Calculated properties

formula  symmetry  system  theory  remark  result
rhombohedral magnesium monosulfide  R3m  -  r²SCAN  -  me* 0.29 m_0
rhombohedral AlCaC  R-3m  -  r2SCAN+rVV10  -  E_f -0.24 eV atom⁻¹
trigonal Cu5Ag4Co3  P3m1  cadmium at the copper position (site 2 of 5), 20% Cd doping  TM  doubtful  total spin magnetic moment of the cell 5.085 μ_B
orthorhombic Ag2Pd3Sr8  Cmmm  -  r²SCAN  -  E_f -0.33 eV atom⁻¹